Calculated properties

According to MACE-MPA-0 (machine-learned potential), HfMoO<sub>4</sub> [Pc] has a cell volume V of 139.7 Å³ and a number of atoms in the cell of 12.
According to PBEsol, In<sub>5</sub>P<sub>3</sub>As<sub>2</sub> [Imm2] has a unit cell volume of 529.9 Å³ and a number of formula units Z of 2.
According to PET-OMAD-S (machine-learned potential), SnSi<sub>2</sub> [P3m1] has a cell volume V of 293.2 Å³, a number of atoms in the cell of 12 and a volume per atom of 24.43 Å³.
At the r2SCAN level, Ge<sub>3</sub>Si<sub>3</sub>As [Pnma] shows a volume of the unit cell (28 atoms) of 612.4 Å³.
At the PET-OMat-S+D3(BJ) (machine-learned potential) level, dibismuth tritelluride (Bi<sub>2</sub>Te<sub>3</sub>) [R-3m] shows a conventional cell volume (hexagonal axes) of 507.6 Å³, a number of formula units Z of 3 and a volume per atom of 33.84 Å³.
At the PBEsol level, TaPt [Pmma] shows a unit cell volume (Z = 2) of 63.77 Å³.
According to EAM (force field), Zr2Fe2Al [Immm] has a unit cell volume (10 atoms) of 166.1 Å³.
At the r2SCAN+rVV10 level, Sc2Be3C3 [P63/mmc] shows a volume of the conventional unit cell (16 atoms) of 152.2 Å³.
At the r2SCAN level, Mo<sub>2</sub>NiPt [Pmmn] shows a unit-cell volume (Z = 2) of 112.5 Å³ and a volume per atom of 14.06 Å³.
At the PBEsol level, MnGa<sub>2</sub>BiO<sub>8</sub> [Cmmm] shows a unit-cell volume (24 atoms) of 255.2 Å³.
At the r2SCAN+U level, Ni2TiSi2O8 [P-1] shows a volume of the conventional unit cell of 279.0 Å³, a number of atoms in the cell of 26 and a volume per atom of 10.73 Å³.
At the r2SCAN level, Ir3Co [Pm-3m] (remark: doubtful: a missing or small moment may come from starting with too little spin, or none) shows a conventional cell volume (4 atoms) of 53.16 Å³ and a volume per atom of 13.29 Å³.
According to PET-OMat-S (machine-learned potential), TlCu<sub>2</sub>Bi [Pmmn] has a unit cell volume (Z = 2) of 170.7 Å³.
According to optB88-vdW, lutetium nickel borocarbide (LuNi<sub>2</sub>B<sub>2</sub>C) [I4/mmm] has a unit-cell volume of 127.3 Å³ and a number of atoms in the cell of 12.
At the LDA level, Cu<sub>3</sub>In<sub>2</sub>Sn<sub>3</sub> [R-3m] shows a unit-cell volume (hexagonal axes, 24 atoms) of 468.9 Å³ and a volume per atom of 19.54 Å³.
At the PET-OMat-S (machine-learned potential) level, Ta4CrMn3 [P4/mmm] shows a volume of the conventional unit cell of 115.8 Å³, a number of atoms in the cell of 8 and a volume per atom of 14.48 Å³.
At the HSE06 level, Ta<sub>3</sub>VNb<sub>2</sub>Ru<sub>2</sub> [Fmmm] shows a unit-cell volume of 512.1 Å³ and a number of atoms in the cell of 32.
According to HSE06+D3, zinc-blende AlAs [F-43m] has a cell volume V (8 atoms) of 177.1 Å³.
At the PBEsol level, bcc indium metal shows a unit cell volume of 51.77 Å³ and a number of atoms in the cell of 2.
According to PBEsol, Ti<sub>2</sub>AlSi<sub>3</sub> [Amm2] has a cell volume V (12 atoms) of 172.4 Å³.
According to PBEsol, Ba<sub>3</sub>ZrTi<sub>2</sub>O<sub>9</sub> [P4mm] has a cell volume V of 199.4 Å³ and a number of atoms in the cell of 15.
At the PET-OMat-S (machine-learned potential) level, NiWF<sub>6</sub> [R-3] shows a unit cell volume (hexagonal axes) of 342.5 Å³, a number of formula units Z of 3 and a volume per atom of 14.27 Å³.
At the PET-OMat-S (machine-learned potential) level, open-framework elemental silicon (Si24) [Cmcm] shows a unit cell volume of 528.4 Å³ and a number of atoms in the cell of 24.
According to r2SCAN+rVV10, C<sub>9</sub>H<sub>14</sub>ClNO<sub>6</sub> [C2/c] has a cell volume V of 1105 Å³ and a number of formula units Z of 4.